First-principles data

DFT-r2SCAN run on Ac2CrTeO8 (space group P-1) finished: electron density of states mass = 11 m_e, effective density of conduction states at 300 K = 9.2e+20 per cm³, distance to the next conduction band of its spin = 0.92 eV, hole mass = 7.5 m_e, hole density of states mass = 6.5 m_e, effective density of valence states at 300 K = 4.1e+20 per cm³
DFT-r2SCAN run on PbBiO2Br (space group Cmcm) finished: electron density of states mass = 0.36 m_e, effective density of conduction states at 300 K = 5.4e+18 per cm³, distance to the next conduction band = 0.51 eV, hole mass = 1.4 m_e, hole density of states mass = 3.9 m_e, effective density of valence states at 300 K = 1.9e+20 per cm³
DFT-r2SCAN run on FrBa2Nb3O10 (space group P4/mmm) finished: electron density of states mass = 0.88 m_e, effective density of conduction states at 300 K = 2.1e+19 per cm³, distance to the next conduction band = 0.54 eV, hole mass = 1.9 m_e, hole density of states mass = 3.6 m_e, effective density of valence states at 300 K = 1.7e+20 per cm³
r2SCAN+rVV10 run on AgSbH2Cl8 (space group C2/m) finished: electron density of states mass = 2.8 m_e, effective density of conduction states at 300 K = 1.2e+20 per cm³, distance to the next conduction band = 3.37 eV, hole mass = 1.8 m_e, hole density of states mass = 6.3 m_e, effective density of valence states at 300 K = 3.9e+20 per cm³
r2SCAN+rVV10 run on K6PuBr8 (space group R-3) finished: electron density of states mass = 0.23 m_e, effective density of conduction states at 300 K = 2.8e+18 per cm³, distance to the next conduction band of its spin = 0.43 eV, distance to the conduction bottom of the other spin = 0.12 eV, hole density of states mass = 26 m_e, effective density of valence states at 300 K = 3.2e+21 per cm³
DFT-r2SCAN run on CuF (space group I41/amd) finished: electron density of states mass = 1.7 m_e, effective density of conduction states at 300 K = 5.6e+19 per cm³, distance to the next conduction band = 0.30 eV, hole mass = 3.9 m_e, hole density of states mass = 5.5 m_e, effective density of valence states at 300 K = 3.2e+20 per cm³
r2SCAN+rVV10 run on RuC3O3Br2 (space group C2/m) finished: electron density of states mass = 7.5 m_e, effective density of conduction states at 300 K = 5.2e+20 per cm³, distance to the next conduction band = 0.40 eV, hole mass = 6.5 m_e, hole density of states mass = 7.0 m_e, effective density of valence states at 300 K = 4.7e+20 per cm³
r2SCAN+U run on Mn3SnO8 (space group R-3m) finished: electron density of states mass = 4.6 m_e, effective density of conduction states at 300 K = 2.5e+20 per cm³, distance to the next conduction band of its spin = 0.07 eV, hole mass = 4.8 m_e, hole density of states mass = 10 m_e, effective density of valence states at 300 K = 8.1e+20 per cm³
r2SCAN+rVV10 run on KBaHgBi (space group F-43m) finished: electron density of states mass = 1.3 m_e, effective density of conduction states at 300 K = 3.5e+19 per cm³, distance to the next conduction band = 1.13 eV, hole mass = 0.41 m_e, hole density of states mass = 2.1 m_e, effective density of valence states at 300 K = 7.4e+19 per cm³
r2SCAN+rVV10 run on Ca2ZnSb2 (space group Cmc21) finished: electron density of states mass = 0.45 m_e, effective density of conduction states at 300 K = 7.5e+18 per cm³, distance to the next conduction band = 1.17 eV, hole mass = 0.37 m_e, hole density of states mass = 0.60 m_e, effective density of valence states at 300 K = 1.2e+19 per cm³
DFT-r2SCAN run on CdBeS2 (space group Pna21) finished: electron density of states mass = 0.30 m_e, effective density of conduction states at 300 K = 4.1e+18 per cm³, distance to the next conduction band = 0.72 eV, hole mass = 1.1 m_e, hole density of states mass = 1.3 m_e, effective density of valence states at 300 K = 3.7e+19 per cm³
DFT-r2SCAN run on Cs4SrNp3O12 (space group Im-3m) finished: electron density of states mass = 6.7 m_e, effective density of conduction states at 300 K = 4.4e+20 per cm³, distance to the next conduction band of its spin = 0.00 eV, hole density of states mass = 44 m_e, effective density of valence states at 300 K = 7.2e+21 per cm³, distance to the next valence band of its spin = 0.00 eV
DFT-r2SCAN run on TiP2O7 (space group P21) finished: electron density of states mass = 4.9 m_e, effective density of conduction states at 300 K = 2.7e+20 per cm³, distance to the next conduction band = 0.02 eV, hole mass = 8.3 m_e, hole density of states mass = 10 m_e, effective density of valence states at 300 K = 8.2e+20 per cm³
r2SCAN+rVV10 run on La2MgS4 (space group Pnma) finished: electron density of states mass = 1.3 m_e, effective density of conduction states at 300 K = 3.9e+19 per cm³, distance to the next conduction band = 0.00 eV, hole mass = 2.5 m_e, hole density of states mass = 5.1 m_e, effective density of valence states at 300 K = 2.9e+20 per cm³
DFT-r2SCAN run on Dy2O3 (space group Ia-3) finished: electron density of states mass = 0.50 m_e, effective density of conduction states at 300 K = 8.8e+18 per cm³, distance to the next conduction band = 0.65 eV, hole mass = 4.5 m_e, hole density of states mass = 13 m_e, effective density of valence states at 300 K = 1.1e+21 per cm³
DFT-r2SCAN run on Na2Te2O5 (space group C2/c) finished: electron density of states mass = 3.1 m_e, effective density of conduction states at 300 K = 1.4e+20 per cm³, distance to the next conduction band = 0.02 eV, hole mass = 1.4 m_e, hole density of states mass = 2.2 m_e, effective density of valence states at 300 K = 8.3e+19 per cm³
r2SCAN+U run on Ba3MgU2O9 (space group P-3m1) finished: electron density of states mass = 8.1 m_e, effective density of conduction states at 300 K = 5.8e+20 per cm³, distance to the next conduction band of its spin = 0.00 eV, hole density of states mass = 32 m_e, effective density of valence states at 300 K = 4.5e+21 per cm³, distance to the next valence band of its spin = 1.02 eV
r2SCAN+rVV10 run on C10H11N3O (space group Cc) finished: electron density of states mass = 7.8 m_e, effective density of conduction states at 300 K = 5.5e+20 per cm³, distance to the next conduction band = 0.00 eV, hole mass = 3.8 m_e, hole density of states mass = 4.5 m_e, effective density of valence states at 300 K = 2.4e+20 per cm³
r2SCAN+rVV10 run on Tl2CuCdBr6 (space group I4/m) finished: electron density of states mass = 4.2 m_e, effective density of conduction states at 300 K = 2.2e+20 per cm³, distance to the next conduction band of its spin = 2.48 eV, hole mass = 2.2 m_e, hole density of states mass = 4.1 m_e, effective density of valence states at 300 K = 2e+20 per cm³
r2SCAN+U run on Cs2TlMo3F12 (space group C2/m) finished: electron density of states mass = 0.93 m_e, effective density of conduction states at 300 K = 2.2e+19 per cm³, distance to the next conduction band of its spin = 0.47 eV, distance to the conduction bottom of the other spin = 0.19 eV, hole mass = 4.3 m_e, hole density of states mass = 3.9 m_e
r2SCAN+rVV10 run on C6H4BrNO3 (space group P21/c) finished: electron density of states mass = 4.7 m_e, effective density of conduction states at 300 K = 2.6e+20 per cm³, distance to the next conduction band = 0.00 eV, hole mass = 1.5 m_e, hole density of states mass = 2.8 m_e, effective density of valence states at 300 K = 1.2e+20 per cm³
DFT-r2SCAN run on BiAuO3 (space group Pbcm) finished: electron density of states mass = 1.7 m_e, effective density of conduction states at 300 K = 5.6e+19 per cm³, distance to the next conduction band = 0.00 eV, hole mass = 0.95 m_e, hole density of states mass = 1.1 m_e, effective density of valence states at 300 K = 2.9e+19 per cm³
r2SCAN+U run on PbCdNiO4 (space group Imma) finished: electron density of states mass = 0.24 m_e, effective density of conduction states at 300 K = 3e+18 per cm³, distance to the next conduction band of its spin = 2.17 eV, hole mass = 2.2 m_e, hole density of states mass = 5.5 m_e, effective density of valence states at 300 K = 3.2e+20 per cm³
r2SCAN+rVV10 run on C8H8N4O2S (space group Cc) finished: electron density of states mass = 9.0 m_e, effective density of conduction states at 300 K = 6.8e+20 per cm³, distance to the next conduction band = 0.00 eV, hole mass = 2.6 m_e, hole density of states mass = 9.1 m_e, effective density of valence states at 300 K = 6.9e+20 per cm³
r2SCAN+U run on Ba2CaMnV2F14 (space group C2/c) finished: electron density of states mass = 29 m_e, effective density of conduction states at 300 K = 4e+21 per cm³, distance to the next conduction band of its spin = 0.00 eV, hole density of states mass = 24 m_e, effective density of valence states at 300 K = 3e+21 per cm³, distance to the next valence band of its spin = 0.01 eV
r2SCAN+rVV10 run on RbHgI (space group P4/nmm) finished: electron density of states mass = 0.78 m_e, effective density of conduction states at 300 K = 1.7e+19 per cm³, distance to the next conduction band = 0.00 eV, hole mass = 0.66 m_e, hole density of states mass = 1.4 m_e, effective density of valence states at 300 K = 4.4e+19 per cm³
r2SCAN+U run on Ni6OF11 (space group Cm) finished: electron density of states mass = 21 m_e, effective density of conduction states at 300 K = 2.4e+21 per cm³, distance to the next conduction band of its spin = 2.70 eV, hole mass = 5.5 m_e, hole density of states mass = 5.6 m_e, effective density of valence states at 300 K = 3.4e+20 per cm³
r2SCAN+U run on Cd6FeO8 (space group I4/mmm) finished: electron density of states mass = 1.3 m_e, effective density of conduction states at 300 K = 3.7e+19 per cm³, distance to the next conduction band of its spin = 3.16 eV, distance to the conduction bottom of the other spin = 0.32 eV, hole mass = 0.99 m_e, hole density of states mass = 1.1 m_e
DFT-r2SCAN run on KNa2BO3 (space group Pmmn) finished: electron density of states mass = 0.52 m_e, effective density of conduction states at 300 K = 9.3e+18 per cm³, distance to the next conduction band = 2.67 eV, hole mass = 2.7 m_e, hole density of states mass = 3.2 m_e, effective density of valence states at 300 K = 1.4e+20 per cm³
DFT-r2SCAN run on Ca2LaRuO6 (space group Pc) finished: electron density of states mass = 10 m_e, effective density of conduction states at 300 K = 7.9e+20 per cm³, distance to the next conduction band of its spin = 0.00 eV, hole mass = 16 m_e, hole density of states mass = 13 m_e, effective density of valence states at 300 K = 1.2e+21 per cm³
DFT-r2SCAN run on FrS2AtO8 (space group C2/m) finished: electron density of states mass = 2.0 m_e, effective density of conduction states at 300 K = 6.9e+19 per cm³, distance to the next conduction band = 0.63 eV, hole mass = 8.5 m_e, hole density of states mass = 12 m_e, effective density of valence states at 300 K = 1e+21 per cm³
DFT-r2SCAN run on RbAu(SeO4)2 (space group P-1) finished: electron density of states mass = 12 m_e, effective density of conduction states at 300 K = 1e+21 per cm³, distance to the next conduction band = 1.39 eV, hole mass = 3.4 m_e, hole density of states mass = 3.5 m_e, effective density of valence states at 300 K = 1.7e+20 per cm³